## Li4NH (I41/a)
DFT-PBE results
cell volume: 231.9 Å³
number of atoms in the cell: 24

## ZrSiH3 (Cmcm)
DFT-PBE results
volume of the conventional unit cell: 195.5 Å³
number of formula units Z: 4

## AlIn2GaO6 (#187)
DFT-r2SCAN results
cell volume: 111.9 Å³
number of atoms in the cell: 10
volume per atom: 11.19 Å³

## SnSSe (#186)
rev-vdW-DF2 results
volume of the conventional unit cell: 147.7 Å³
number of formula units Z: 2

## TaFe2In (#225)
DFT-PBEsol results
cell volume V: 221.1 Å³
number of formula units Z: 4

## MnFe2Co9 (#123)
DFT-PBE results
cell volume (12 atoms): 133.4 Å³

## KIr2B2 (#139)
DFT-PBE results
cell volume: 187.0 Å³
number of atoms in the cell: 10

## LiNbO3-type MgTiO3 (R3c)
rigid-ion Morse (force field) results
cell volume (hexagonal axes): 308.6 Å³
number of atoms in the cell: 30